Simulation summary

r²SCAN predicts that tricalcium disilicate in Ima2, orthorhombic has a 1D u_rms(Ca) at 298 K of 0.085 Å, a 1D u_rms(Si) at 298 K of 0.070 Å and a 1D u_rms(O) at 298 K of 0.089 Å.

r²SCAN predicts that La₃YV₄O₁₆ in C222, orthorhombic has a 1D u_rms(La) at 298 K of 0.074 Å, a 1D u_rms(Y) at 298 K of 0.077 Å, a 1D u_rms(V) at 298 K of 0.073 Å and a 1D u_rms(O) at 298 K of 0.103 Å.

r²SCAN predicts that HfZrO4 in I41md has a 1D u_rms(Hf) at 298 K of 0.060 Å, a 1D u_rms(Zr) at 298 K of 0.063 Å and a 1D u_rms(O) at 298 K of 0.075 Å.

r²SCAN predicts that Mg₆SeS₅ in C2/m, monoclinic has a 1D u_rms(Mg) at 298 K of 0.096 Å, a 1D u_rms(Se) at 298 K of 0.079 Å and a 1D u_rms(S) at 298 K of 0.082 Å.

r²SCAN predicts that Lu₂ZrO₅ in Cmcm, orthorhombic has a 1D u_rms(Lu) at 298 K of 0.062 Å, a 1D u_rms(Zr) at 298 K of 0.061 Å and a 1D u_rms(O) at 298 K of 0.084 Å.

r2SCAN+rVV10 gives ytterbium(II) iodide in P3̄m1, trigonal a 1D u_rms(Yb) at 298 K of 0.145 Å and a 1D u_rms(I) at 298 K of 0.145 Å.

r2SCAN+rVV10 predicts that scandium(III) telluride in Fddd, orthorhombic has a 1D u_rms(Sc) at 298 K of 0.105 Å and a 1D u_rms(Te) at 298 K of 0.100 Å.

r2SCAN+rVV10 predicts that Ag2MgP2S6 in C2/c has a 1D u_rms(Ag) at 298 K of 0.199 Å, a 1D u_rms(Mg) at 298 K of 0.118 Å, a 1D u_rms(P) at 298 K of 0.096 Å and a 1D u_rms(S) at 298 K of 0.111 Å.